Task: estimate the r²SCAN+rVV10 result for ordered SnSe0.5S0.5 [P21/m] (at T = 300 K).
Answer: κ_L,a 1.3 W/(m K), κ_ph ∥ b 3.0 W/(m K) and LTC along the c-axis 0.89 W/(m K)